{"compound": "Sn2SiGe3", "space_group": "P3m1", "method": "HSE06 hybrid DFT", "cell volume (6 atoms) [Å³]": 157.5, "volume per atom [Å³]": 26.25}
{"compound": "TbPtIn", "space_group": "P-62m", "method": "DFT (PBE)", "cell volume [Å³]": 199.6, "number of atoms in the cell": 9}
{"compound": "Y2ZrN3", "space_group": "P-3m1", "method": "r2SCAN meta-GGA", "cell volume [Å³]": 81.66, "number of formula units Z": 1}
{"compound": "CdZnSe2", "space_group": "R3m", "method": "PET-OMAD-S (machine-learned potential)", "cell volume (hexagonal axes) [Å³]": 302.3, "number of atoms in the cell": 12}
{"compound": "triclinic Be3B7N7Te3", "space_group": "P-1", "method": "r2SCAN meta-GGA", "cell volume [Å³]": 557.6, "number of atoms in the cell": 40}
{"compound": "rhombohedral K2RbScI6", "space_group": "R3", "method": "r2SCAN meta-GGA", "cell volume (hexagonal axes, 30 atoms) [Å³]": 1420}
{"compound": "trigonal VTiSiC3", "space_group": "P3m1", "method": "AM05", "cell volume [Å³]": 68.45, "number of formula units Z": 1}
{"compound": "orthorhombic Ba3Y2O5Se", "space_group": "Pmm2", "method": "r2SCAN meta-GGA", "cell volume [Å³]": 223.9, "number of atoms in the cell": 11}